Calculated properties

When a dilute Fe impurity in D03 TaW3 is calculated with DFT (r2SCAN) (remark: it replaces W; with a chemical potential of -0.03 eV for the replaced atom), the solution energy relative to the elemental solute is 0.97 eV.
When BaScIn2 (P4/mmm) is calculated with DFT (r2SCAN), the unscreened plasma energy of the conduction electrons is 4.07 eV, the minimum Drude plasma frequency over polarization directions is 3.04 eV, the first (lowest) plasmon energy is 10.62 eV, the localized surface plasmon resonance quality factor −ε1/ε2 at 633 nm is 0.25, the opaque-surface solar absorptance α_sol is 45 % and the visible light transmittance of a 10 nm film is 27 %.